First-principles data

At the r2SCAN+U level, F6 Mn1 V1 (P-1) shows an average electron effective mass of 12.00 mₑ.
At the r2SCAN level, Mg3TaPt4 (P4/mmm) shows an electron occupation of the 5d subshell per tantalum atom of 4.0, a Ta 5d-band center vs. EF (occupied states) of -2.91 eV, an electron occupation of the 5d subshell per platinum atom of 9.2 and a Pt 5d-band center vs. EF (occupied states) of -3.60 eV.